DFT results

r2SCAN gives CuInSnS4 [Imma] (at 300 K) a frequency at 50% cumulative lattice thermal conductivity of 37 cm^-1 and a frequency at 90% cumulative lattice thermal conductivity of 106 cm^-1.